Simulation summary

Within r²SCAN, Ga₂La₃Ca (#26) is found to have a nearest neighbours (La–Ga) of 3.08 Å and a nearest neighbours (Ca–Ga) of 3.27 Å.

IrCr₂ (#227) was studied in r²SCAN, where its nearest neighbours (Cr–Cr) equals 2.34 Å and its nearest neighbours (Cr–Ir) equals 2.75 Å.

CrMoSi₄ (#123) was studied in r²SCAN, where its nearest neighbours (Si–Si) equals 2.41 Å, its nearest neighbours (Cr–Si) equals 2.51 Å and its nearest neighbours (Mo–Si) equals 2.58 Å.

Cu₄ZrYSi₄ (#123) was studied in r²SCAN, where its nearest neighbours (Si–Si) equals 2.29 Å, its nearest neighbours (Cu–Si) equals 2.33 Å, its nearest neighbours (Zr–Si) equals 2.96 Å and its nearest neighbours (Y–Si) equals 2.98 Å.

Within r²SCAN, AgAsS₂ (#15) is found to have a nearest neighbours (As–S) of 2.26 Å and a nearest neighbours (Ag–S) of 2.67 Å.

Pd₄MnSb (#12) was studied in r²SCAN, where its nearest neighbours (Mn–Pd) equals 2.72 Å and its nearest neighbours (Pd–Sb) equals 2.72 Å.

Within r²SCAN, CuZrF₆ (copper(II) hexafluorozirconate) (#12) is found to have a nearest neighbours (Cu–F) of 1.91 Å and a nearest neighbours (Zr–F) of 1.98 Å.

Within r²SCAN, Ti₆Cs₂O₁₃ (#12) is found to have a nearest neighbours (Ti–O) of 1.75 Å and a nearest neighbours (Cs–O) of 2.86 Å.

C₂H₈I₃NSn (#33) was studied in r²SCAN+rVV10, where its nearest neighbours (N–H) equals 1.03 Å, its nearest neighbours (H–C) equals 1.09 Å, its nearest neighbours (H–I) equals 2.91 Å and its nearest neighbours (Sn–I) equals 3.01 Å.

BaNp4O12 (C2/m) was studied in r²SCAN+U, where its nearest neighbours (Np–O) equals 1.90 Å and its nearest neighbours (Ba–O) equals 2.81 Å.

Within r²SCAN, CaPd4Zn8 (I4/mmm) is found to have a nearest neighbours (Pd–Zn) of 2.58 Å, a nearest neighbours (Zn–Zn) of 2.67 Å and a nearest neighbours (Ca–Zn) of 3.00 Å.

Within r²SCAN, MoW₄ (#87) is found to have a nearest neighbours (W–Mo) of 2.74 Å.